Simulation summary

1. NbCoAs in Pnma: r²SCAN magnetic transition temperature (MFA) 384 K, Θ_CW 384 K
2. monoclinic Cl2 H6 Mn1 N2 in C2/m: r2SCAN+U+rVV10 magnetic transition temperature (MFA) 16 K, total magnon bandwidth W_mag 1.7 meV
3. monoclinic Ba2 O9 P2 V1 in C2/c: r2SCAN+U magnetic transition temperature (MFA) 1.6 K, Θ_CW 1.6 K
4. monoclinic O6 Pt1 Sb1 Sr2 in C2/m: r²SCAN magnetic transition temperature (MFA) 104 K, Θ_CW -98 K, total magnon bandwidth W_mag 65 meV, fastest spin-wave speed 53 km s⁻¹
5. orthorhombic Cr1 Si1 Zr1 in Pnma: r²SCAN magnetic transition temperature (MFA) 1690 K, Θ_CW -1540 K, total magnon bandwidth W_mag 366 meV, fastest spin-wave speed 120 km s⁻¹
6. tetragonal Fe1 Hf1 Mn1 Nb1 in P4mm: r²SCAN magnetic transition temperature (MFA) 408 K, Θ_CW 356 K
7. monoclinic O6 Si2 Sr1 V1 in C2/c: r2SCAN+U magnetic transition temperature (MFA) 173 K, Θ_CW -176 K, total magnon bandwidth W_mag 30 meV, fastest spin-wave speed 12 km s⁻¹, spin-wave velocity along the slowest direction 2.0 km s⁻¹
8. tetragonal Cu1 Fe1 Sc2 in P4/mmm: r²SCAN magnetic transition temperature (MFA) 1030 K, Θ_CW 1030 K